DFT results

## calcium bismuth sulfide (CaBi4S7) (Cm, no. 8), temperature: 300
PET-MAD, anharmonic (SCPH), at 300 K, on a structure that the potential relaxed and DFT didn't results
S_vib (300 K, SCPH, MLIP): 454 J/(mol K)